Computed values

crystal; symmetry; case; functional; result; experiment
AuIn2; Fm-3m; +1% uniaxial strain along [001]; r2SCAN; "resistivity from phonons at 300 K (in the basal plane) 8.041 μΩ cm; resistivity from phonons at 300 K (along c) 7.799 μΩ cm; electron-phonon coupling constant λ 0.415; electrons' mean free path at 300 K 14.97 nm"; unstrained AuIn2 (Fm-3m): resistivity 6.3 μΩ cm (273 K)
Na2HgO2; I4/mmm; -4.5% biaxial strain in the (001) plane; PBE+D3; electron effective mass 0.51 electron masses; -
lead iodate; #147; -; r2SCAN+rVV10; "density-of-states mass of the electrons 3.75 mₑ; electron mass in the lightest direction 0.66 mₑ; electron mass in the heaviest direction 1.50 mₑ; electrons' distance to the next band at their edge 0.70 eV; density-of-states mass of the holes 1.36 mₑ; hole mass in the lightest direction 0.58 mₑ"; -
Li3GaAl2O6; C2/m; -; r2SCAN; "density 4.02 g/cm³; energy above competing phases 20 meV/atom; cohesive energy 5.35 eV/atom"; -